{"compound": "Li6Ir2O7", "space_group": "C2/m", "method": "DFT (r2SCAN)", "net magnetic moment μ [μB/atom]": 0.0}
{"compound": "In5Bi2Te", "space_group": "Cm", "system": "(100) surface", "method": "r2SCAN+rVV10", "E_surf [J/m^2]": 0.5}
{"compound": "BaSbBr", "space_group": "P21/m", "method": "r2SCAN+rVV10", "cell volume per atom [A^3/atom]": 34}
{"compound": "hafnium (Hf)", "space_group": "P6/mmm", "observed": "Hf (P63/mmc): electron–phonon coupling constant 0.34 (empirical, from tunnelling, Tc and specific heat)", "method": "DFT (r2SCAN)", "free-carrier plasma frequency [eV]": 3.5, "RMS Fermi speed [×10⁶ m/s]": 0.41, "density of states at the Fermi level for both spins [per eV per atom]": 0.62, "electron-phonon interaction constant λel-ph": 0.37, "transport e-ph coupling strength (λtr)": 0.37, "phonon energy at which the cumulative transport electron-phonon coupling reaches half its total [meV]": 12}
{"compound": "tetragonal TmAgTe2", "system": "300 K", "method": "r2SCAN+rVV10", "lattice thermal conductivity (kL) [W/(m K)]": 1.3, "lattice thermal conductivity κ_pure of isotopically pure material [W/(m K)]": 1.3, "κ_lat (grain size 100 nm) [W/(m K)]": 0.89, "lattice thermal diffusivity [mm²/s]": 0.89, "CV per unit volume [MJ/(m³ K)]": 1.43, "heat-capacity-weighted phonon–phonon linewidth in per cent of frequency": 4.7}
{"compound": "Ba8PtAg2", "space_group": "C2/m", "method": "DFT (r2SCAN)", "nearest-neighbour bond length d(Ba–Pt) [Å]": 3.11, "nearest-neighbour bond length d(Ba–Ag) [Å]": 3.37}
{"compound": "MnAlCrO4 spinel", "space_group": "Imma", "method": "r2SCAN+U", "√⟨u_a²⟩ of Mn at 298 K [Å]": 0.069, "root-mean-square displacement of manganese atoms along b at 298 K [Å]": 0.069, "√⟨u_c²⟩ of Mn at 298 K [Å]": 0.069, "√⟨u_a²⟩ of Al at 298 K [Å]": 0.058, "root-mean-square displacement of aluminum atoms along b at 298 K [Å]": 0.064, "√⟨u_c²⟩ of Al at 298 K [Å]": 0.061}
{"compound": "CaPdP2O7", "space_group": "Imma", "system": "vacant Pd site (Va(Pd)), under the most favorable growth conditions for the defect", "method": "r2SCAN with HSE06 band edges", "remark": "further charges may be stable", "formation energy in the -2 charge state with the Fermi level at the valence band maximum [eV]": 3.33}